Calculated properties

compound & symmetry & system & method & remark & result \\
\hline
orthorhombic Ir$_5$CrTi$_6$ & Cmmm & - & r2SCAN meta-GGA & - & elastic constant C$_{44}$ 93.1 GPa; elastic constant C$_{55}$ 93.5 GPa; elastic constant C$_{66}$ 121 GPa \\
rhombohedral Sb$_8$Te$_3$ & R$\bar{3}$m & - & r2SCAN+rVV10 & - & Sb–Sb nearest-neighbor distance 2.91 angstrom; d$_{NN}$(Sb–Te) 3.01 angstrom \\
monoclinic PdGeS$_3$ & C2/m & - & r2SCAN+SOC & The undoped crystal's own electrons and holes change the coefficient by 10 μV/K or more up to 10¹⁸ per cm³ at 900 K, and the second set's often at heavier doping and lower temperature too. Those values hang on the gap, and on giving electrons and holes the same relaxation time. r2SCAN usually makes a gap too narrow & Seebeck coefficient S of the undoped material in its most conductive direction at 900 K -655 uV/K; Seebeck coefficient α without doping (second most conductive axis, T = 900 K) -472 uV/K \\
triclinic CoSb$_3$P$_6$O$_{24}$ & P1 & - & r2SCAN+U & - & E$_{form}$ -2.10 eV/atom \\
cubic AlPdCoTi & F$\bar{4}$3m & - & r2SCAN meta-GGA & - & unscreened free-carrier plasma energy ħω_p 2.42 eV; position of the lowest plasmon resonance 15.81 eV; opaque-surface solar absorptance α$_{sol}$ 48 %; VLT (10 nm film) 23 %; average imaginary part of the interband relative permittivity (800–2500 nm) 31 \\
monoclinic Sn$_3$Pb$_2$S$_8$ & C2/m & - & r2SCAN+rVV10 & - & average volume per atom 25.4 Å3/atom \\
NbPtS2Se2 & P-3m1 & - & r2SCAN+D3(BJ) & - & average volume per atom 20.8 Å3/atom \\
orthorhombic ZrAlScSe$_5$ & Pnma & - & r2SCAN+rVV10 & - & ρ 4.40 g/cc; decomposition energy (negative if stable) 45 meV atom⁻¹; cohesion energy 4.91 eV/atom \\
ZrNiAs & P63/mmc & - & r2SCAN meta-GGA & - & d$_{NN}$(Ni–As) 2.33 angstrom; d$_{NN}$(Zr–Ni) 2.66 angstrom; d$_{NN}$(Zr–As) 2.81 angstrom \\
orthorhombic LaOSe & Cmce & T/K = 600 & r2SCAN meta-GGA & - & frequency below which phonons contribute 50% of κ$_L$ in 100 nm grains 67 cm⁻¹; frequency below which phonons contribute 90% of κ$_L$ in 100 nm grains 331 cm⁻¹ \\
hexagonal BaNaP & P$\bar{6}$2m & - & r2SCAN and r2SCAN+rVV10 & signs depend on the cell's orientation & ionic Pockels tensor component r$_{11}$^ion -3.17 pm/V \\
orthorhombic In$_2$AgSbTe$_2$ & Cmc2$_1$ & silver-on-indium antisite (Ag$_\text{In}$) & r2SCAN+rVV10 with HSE06 band edges & further charges may be stable & transition level ε(-/2-) measured from the VBM 0.30 eV; transition level ε(-/2-) measured down from the CBM 0.18 eV \\
monoclinic Ir$_2$Y$_2$Ge & C2/c & - & r2SCAN meta-GGA & - & color coordinate L* 72; CIELAB a* 2; yellowness (b*) 2; CIELAB chroma 3 \\
cubic yttrium monocarbide (YC) & F$\bar{4}$3m & - & optB88-vdW & - & D(E) averaged from about 0.2 eV below to about 0.2 eV above E$_F$ 1.051 states/eV per atom; average v$_F$ 3.466 10⁵ m/s; energy per atom referenced to the Cmcm structure 361.7 meV atom⁻¹ \\
B$_{47}$N$_{29}$Si$_{24}$ glass (density 2.443 g/cm³) & - & - & r2SCAN+rVV10 & a learned potential made the glass & harmonic c$_V$ at 100 K 0.220 J/g·K; harmonic c$_V$ at 150 K 0.403 J/g·K; harmonic c$_V$ at 200 K 0.574 J/g·K; harmonic c$_V$ at 250 K 0.723 J/g·K; harmonic c$_V$ at room temperature 0.851 J/g·K; harmonic c$_V$ at 400 K 1.05 J/g·K \\
orthorhombic Ce$_4$ON$_3$ & Cmmm & - & r2SCAN meta-GGA & - & total magnetic moment per atom 0.00 μ_B/atom \\